Simulation summary

## CdCu2GeSSe3 (space group Cm, monoclinic)
r2SCAN results
shortest S–neighbor distance in the first coordination shell: 2.267 angstrom
largest S–ligand distance in the first coordination shell: 2.571 angstrom